- TiMo2RuN4 (space group P-3m1): HSE06 hybrid DFT electronic density of states near the Fermi level (within about 0.4 eV) 0.427 states/eV per atom